[r2SCAN meta-GGA] monoclinic Ba2Pt6SbP (space group #12), Sb-121 Mossbauer data: Sb Mössbauer shift δ (w.r.t. InSb) = 3.03 mm/s, nuclear quadrupole coupling constant of antimony = 2.43 mm/s, V_zz(Sb) = -5.54 ×10²¹ V/m², Sb-site field-gradient asymmetry parameter = 0.66